Computed values

With r²SCAN, we obtain for Mg2FeClBr5 in P3m1 (remark: another spin order may be lower) a magnetic moment of 4.00 μB per formula unit.
With r²SCAN, we obtain for Cd3Ga2Ge3O12 garnet a magnetic moment of 0.00 μB per formula unit.
Calculations on CoCu2In2PtZr2 in P-4m2, tetragonal with PBEsol+SOC (remark: another spin order may be lower) yield a magnetic moment of 0.66 μB per formula unit.
With r²SCAN, we obtain for BHfN3Zr3 in Pm-3m, cubic a magnetic moment of 0.00 μB per formula unit.
Calculations on ZrRhSn in P-62c with r²SCAN yield a magnetic moment of 0.00 μB per formula unit.
Calculations on Mn8N in Fm-3m, cubic with HSE (remark: another spin order may be lower) yield a magnetic moment of 35.23 μB per formula unit.
With PBEsol+SOC, we obtain for CeAgSi2 in Cmcm a magnetic moment of 0.26 μB per formula unit.
Calculations on K3Ag4Te4 in Pbam with r²SCAN+rVV10 yield a magnetic moment of 0.00 μB per formula unit.